Calculated properties

MgRu₂Si (Cmcm); r²SCAN; bulk modulus: 164 GPa
zincblende zinc sulfide (F4̄3m); HSE06+D3; bulk modulus: 82 GPa [observed: bulk modulus = 77.6 GPa (zincblende)]
Cs3BiTe3 (Pnma); r²SCAN+rVV10; bulk modulus: 12 GPa
Ni5O8 (R-3m); r²SCAN+U; bulk modulus: 131 GPa